{"compound": "tetragonal ordered Ca₅Mg₀.₅Cd₀.₅", "space_group": "I4/mmm, No. 139", "method": "HSE06", "unit-cell volume [Å³]": 942.2, "number of atoms in the cell": 24}